DFT results

Calculations on CsNa2Au3Sb2 in R-3m, #166 with r²SCAN+rVV10 yield an energy above the hull (EAH) of 16 meV/atom, a cohesive energy per atom of 2.96 eV atom⁻¹, a ρ_calc of 7.57 g/cm³ and a formation energy with SOC of -0.441 eV atom⁻¹. With HSE06 hybrid DFT, we obtain for Mg4Se3Te in Cm (-0.5% uniaxial strain along [010]) a calculated smallest valence-to-conduction band gap at the same k-point of 2.892 eV.